Simulation summary

Rb2MgU2Se6 in C2/m by r²SCAN+rVV10 -> ⟨q_Bader⟩(Rb) 0.81 e, ⟨q_Bader⟩(Mg) 1.69 e, ⟨q_Bader⟩(U) 1.97 e, ⟨q_Bader⟩(Se) -1.21 e
Sr6SbP3 in P2_1/m by r²SCAN+rVV10 -> elastic constant C11 62.8 GPa, elastic constant C12 20.6 GPa, elastic constant C13 23.2 GPa, elastic constant C22 68.1 GPa, elastic constant C23 26.1 GPa, elastic constant C33 68.8 GPa
PuNaO4 in P2_1/c by HSE06 -> calculated band gap E_g 3.1 eV
ZnBa2TeSe5 in Cmc2_1 by r2SCAN -> non-SOC r2SCAN band gap 0.47 eV
AlGaAs2(001)/YSb interface by r2SCAN -> interface energy 0.49 J/m^2
Pd4Hf3Sb4 in I-42m by r2SCAN -> maximum TSM electromechanical coupling k² 0.2 %, maximum effective transverse piezoelectric stress constant of a clamped thin film 0.15 C/m2, maximum energy harvesting figure of merit 0.14 GPa
Ruddlesden-Popper barium orthostannate in I4/mmm by r2SCAN -> in-plane electron effective mass m*_ab 0.40 m₀, conduction-band effective mass along c 0.43 m₀
Ir2RhCo2 in Cmmm by r2SCAN -> electric field gradient (EFG) V_zz at cobalt nuclei -3.08 ×10²¹ V/m², asymmetry parameter of the electric field gradient at Co 0.07, Co quadrupolar coupling constant C_Q (absolute value) 31.2 MHz, highest zero-field quadrupole resonance frequency of the Co nuclei 6.69 MHz, electric field gradient (EFG) V_zz at rhodium nuclei -0.92 ×10²¹ V/m²
PtNi2Ti in Cmcm by r2SCAN -> cell volume per atom 13 A^3/atom
A15 AlV3 by PBEsol -> cell parameter a 4.752 Å, mass density 5.565 g/cm^3, mean nearest-neighbour distance 2.446 Å, shortest V–neighbor distance in the first coordination shell 2.376 Å, maximum first-shell V–neighbour separation r_max 2.910 Å [measured: a = 4.85 Å (A15)]
Mn2Ba2O5 in Imma by r²SCAN+U -> ΔE_f -2.5 eV atom⁻¹
Fr4CmO4 in C2/m by r²SCAN+rVV10 -> electron effective mass along a direction 18° from the reciprocal axis c* 4.9 m₀, electron effective mass m_e* along the b direction 9.8 m₀, conduction-band effective mass at 18° from the a axis 28 m₀
AlPt7Sr2As3 in I-4m2 by r2SCAN -> unscreened Drude plasma frequency ħω_p 2.38 eV, minimum unscreened plasma energy over polarizations 1.29 eV, lowest plasmon energy 15.16 eV, localized surface plasmon resonance quality factor −ε_1/ε_2 at 633 nm 0.02, α_s (opaque sample) 44 %, T_lum (film thickness 10 nm) 27 %
Na2MgCdF6 in R3 by SevenNet-0 (machine-learned potential) -> cell volume per atom 14 A^3/atom
Mn3Pt7 in C2/m, -3% uniaxial strain along [010], other dimensions held by PBEsol -> density of states N(E) averaged over approximately E_F ± 0.2 eV 0.863 states/eV per atom, near-E_F spin polarization 39.23 %, maximum atom-resolved spin moment 3.645 Bohr magnetons, strain-induced change in total energy 13.92 meV atom⁻¹, longitudinal stress in uniaxial tension (+) or compression (−) -10.31 GPa
MgGaAlTe3Se in P1 by r²SCAN+rVV10 -> shear modulus μ 18.1 GPa, E 46.1 GPa, Poisson ratio 0.27, mass density 4.57 g/cm^3, bulk modulus under hydrostatic loading 33.4 GPa, universal anisotropy index (5G_V/G_R + K_V/K_R − 6) 1.3
CsScTe2 in R-3m by r²SCAN+rVV10 -> shortest Sc–Te distance 2.96 Å, shortest Cs–Te distance 3.74 Å
BeTe (beryllium telluride) in R-3m, at 300 K by r²SCAN+rVV10 -> median speed of heat-carrying phonons along the highest-κ direction 2.0 km/s, median heat-carrier lifetime in the most thermally conductive direction 27 ps
GaMgAg2F7 (013) surface in Imma, top layer 2 F, then F and Ag3Ga, from the bulk band edges by HSE06 -> surface IP 7.7 eV
Ca2VPt3Si4 in P-4m2 by r2SCAN -> electric field gradient (EFG) V_zz at calcium nuclei 0.83 ×10²¹ V/m², asymmetry parameter of the electric field gradient at Ca 0.15, Ca quadrupolar coupling constant C_Q (absolute value) 0.819 MHz, highest zero-field quadrupole resonance frequency of the Ca nuclei 0.175 MHz, electric field gradient (EFG) V_zz at vanadium nuclei 1.53 ×10²¹ V/m², asymmetry parameter of the electric field gradient at V 0.00
Bi2Au2CaSr in P3m1, 1 + 1 superlattice by r2SCAN -> ΔE_f -0.8 eV atom⁻¹
Y4Ru2Pd in R-3m, 99Ru Mössbauer spectrum by r2SCAN -> δ_IS (Ru, rel. to Ru metal) 0.19 mm/s, eQV_zz(Ru) -0.01 mm/s, electric field gradient (EFG) V_zz at ruthenium nuclei -0.13 ×10²¹ V/m², asymmetry parameter of the electric field gradient at Ru 0.00
I4/mmm Ca4As2O(001) with a Fd-3m NdPt2(110) overlayer by r²SCAN+rVV10 -> shortest interatomic distance across the interface 2.47 Å, potential step due to the interface dipole 0.71 eV
NiCu2O4 in C2/m by r²SCAN+U -> energy above the hull (EAH) 98 meV atom⁻¹, mass density 5.46 g/cm^3
antiperovskite CuCo3N by r2SCAN -> phonon contribution to the Helmholtz free energy (T = 50 K) 53 meV atom⁻¹, phonon contribution to the Helmholtz free energy (T = 100 K) 51 meV atom⁻¹, phonon contribution to the Helmholtz free energy (T = 200 K) 38 meV atom⁻¹, phonon contribution to the Helmholtz free energy (T = 298 K) 17 meV atom⁻¹, phonon contribution to the Helmholtz free energy (T = 600 K) -88 meV atom⁻¹, phonon contribution to the Helmholtz free energy (T = 1000 K) -283 meV atom⁻¹
InAs(110)/K interface by r2SCAN -> interface energy -0.36 J/m^2
ZnGa2Se4 in P-42m, electrons by HSE06+SOC -> absolute Seebeck coefficient S(T = 300 K) at doping level N = 1e+18 cm⁻³ -265 uV/K, absolute Seebeck coefficient S(T = 300 K) at doping level N = 1e+19 cm⁻³ -102 uV/K, absolute Seebeck coefficient S(T = 300 K) at doping level N = 1e+20 cm⁻³ -50 uV/K
TiVN2 in P4/mmm, N migration by the vacancy mechanism, path: the easiest by r²SCAN on a learned potential's paths -> migration barrier 2.92 eV
InGaZnO4 (IGZO) in P2/m, Al–vacancy complex (AlZn–VGa), an ordered alloy by r2SCAN (remark: the host may rearrange around Al_Zn–v_Ga(+1); Al_Zn–v_Ga(-2) can rearrange into a lower defect; Al_Zn–v_Ga can rearrange into a lower defect) -> (+/2-) thermodynamic transition level above the valence band edge 0.43 eV
NaSmSe2O7 in P2_1/c by HSE06 (remark: 4f levels left out) -> calculated lowest direct bandgap 5.42 eV
willemite-type zinc germanate (3-1-21) surface by r2SCAN -> surface energy 1.1 J/m^2
Ag3Cs4F10 in I4/mmm by r2SCAN -> Fermi-level density of states 0.23 per eV per atom